DFT results

| crystal | symmetry | case | functional | remark | result |
|---|---|---|---|---|---|
| NbO8Rb3 | I-42m | - | r2SCAN | signs depend on the cell's orientation | piezoelectric coefficient e14 -0.10 C/m²; piezoelectric coefficient e36 -0.37 C/m² |
| NbVI6 | P-31m | -1.5% uniaxial strain along [11-20] | rev-vdW-DF2 | doubtful: the cell isn't fully relaxed | average volume per atom 34.3 Å³/atom |
| thallium manganese uranium selenide Tl3Mn2USe6 | C2/m | - | r²SCAN+rVV10 | - | distance to the convex hull 0.0 meV per atom; cohesion energy 3.92 eV/atom; crystallographic density Dx 7.68 g/cm3; formation energy per atom including spin-orbit coupling -0.881 eV/atom |
| thulium silver sulfide TmAgS2 | I4_1md | - | r²SCAN shifted to the HSE06 gap | - | long-wavelength index of refraction 2.55; electronic contribution to the dielectric constant 6.53; index of refraction at 589 nm 2.72; birefringence Δn at long wavelengths 0.093; Δn at 589 nm 0.120; photon energy at which the direct absorption coefficient reaches 1 μm⁻¹ 3.29 eV |
| Th4PdPt3 | Pmm2 | - | r2SCAN | - | spectral extent of optical hyperbolicity 0.00 eV; absorptive part ε2 of the interband dielectric function averaged from 800 to 2500 nm 34 |
| CH8GaN | C2/c | - | r²SCAN+rVV10 | - | mn* at 17° to the bc-plane normal 0.75 m0; electron effective mass along b 1.1 m0; electron mass 17° off the c-axis 1.2 m0 |
| EuLiO12P4 | C2/c | T = 300 K | r2SCAN | - | phonon thermal conductivity 2.7 W/(m·K); monoisotopic lattice thermal conductivity 2.7 W/(m·K); phonon thermal conductivity κph in grains of size 100 nm 2.0 W/(m·K); lattice heat diffusivity 1.3 mm²/s; constant-volume heat capacity 2.08 MJ/(m³ K); specific-heat-weighted anharmonic phonon linewidth in percent of frequency 1.8 |
| intermetallic La4Ir2Ag5 | P2/m | - | r2SCAN | - | ωp 2.42 eV; Fermi-surface rms average of vF 3.60 ×10⁵ m/s; resistivity–mean free path product (ρλ) 33.3 ×10⁻¹⁶ Ω m²; minimum unscreened plasma frequency 1.98 eV; highest plasma frequency ωp in any direction 2.87 eV; product of resistivity and electron mean free path along the most favourable axis 24.8 ×10⁻¹⁶ Ω m² |
| CoO6TeZn2 | C2/c | T = 300 K | r²SCAN+U | - | phonon thermal conductivity in the a direction inside one 100 nm grain 3.5 W/(m·K); intragrain lattice thermal conductivity along b for a grain size of 100 nm 5.5 W/(m·K); intragranular κ_lat along the c axis (grain size 100 nm) 6.9 W/(m·K) |
| cesium calcium telluride Cs2CaTe2 | Ibam | - | HSE12 | - | average volume per atom 50.8 Å³/atom |
| C9H5BrO2 | P2_1 | - | r²SCAN+rVV10 shifted to the HSE06 gap | - | refractive index along the a axis at 589 nm 1.73; refractive index nb at 589 nm 2.02; refractive index at 589 nm normal to the ab plane 2.11 |
| F2OPb2 | P4_2/nmc | - | r2SCAN | - | effective mass of electrons 0.55 m0 |
| SrAg2Te2 | I4/mmm | - | MACE-MPA-0 (machine-learned potential) | - | bulk modulus K 38 GPa |
| NaAg2InCl6 | R3 | - | PBEsol | - | effective mass of electrons 0.37 m0 |
| La2MgTiO6 | P21/c | Zr on La's site, in the growth that favours it most | r²SCAN with HSE06 band edges | further charges may be stable | formation energy E_f of the defect with charge +1 for a Fermi level at the top of the valence band -2.64 eV; formation energy E_f of the defect with charge 0 for a Fermi level at the top of the valence band 1.32 eV; formation energy E_f of the defect with charge -1 for a Fermi level at the top of the valence band 6.61 eV |
| uranium vanadium sulfide U2VS6 | P2_1/c | - | r2SCAN | - | occupied S 3p band centre relative to EF -2.98 eV |
| amorphous SiO2 on InGaP2 | - | - | r²SCAN with hybrid band edges | a learned potential made the glass; this method failed its lab check | conduction band offset (SiO2 relative to InGaP2) 3.939 eV; valence band offset (hole barrier) 4.15 eV |
| AlCuOSe | P4/nmm | - | HSE06 with spin–orbit coupling | - | intrinsic carrier density at 300 K 2.6e+20 cm^-3; intrinsic carrier density at 600 K 3.4e+20 cm^-3; intrinsic carrier density at 900 K 4.5e+20 cm^-3 |
| Ag3Au4Sn | I4/mmm | - | r2SCAN | - | lightness (L*) 89; color coordinate a* -2; CIELAB b* 9; C*ab 9 |
| cobalt aluminum silicide Co3Al2Si3 | P-1 | - | r2SCAN | - | crystallographic density Dx 5.43 g/cm3 |
| intermetallic Y5Rh3 | P4/ncc | - | r2SCAN | - | 4d-projected local density of states at the Fermi level per eV per yttrium atom 0.74; 4d-projected local density of states at the Fermi level per eV per rhodium atom 0.22 |
| lanthanum cobalt carbide LaCoC2 | P4_1 | - | r2SCAN | - | 2p-projected electron count per C site in the occupied bands 3.2; occupied C 2p band centre relative to EF -4.98 eV |
| calcium tungsten oxide Ca3WO6 | P2_1/c | Gd substituting for Ca, Wyckoff 4e, x = 0.23, y = 0.06, z = 0.74 | r²SCAN with HSE06 band edges | further charges may be stable | free-to-bound emission linewidth at 300 K (hole capture in charge state 0) 0.67 eV |
| Tm–Cd2SeTe (001) interface | - | - | r²SCAN with HSE06 band edges | this method failed a lab check: a barrier's change between two contacts on one III–V crystal; this method failed a lab check: a barrier's change between two nitrides or other such compounds on Si or Ge; 4f levels left out | Schottky barrier Φn -0.33 eV; Schottky barrier Φp 1.43 eV |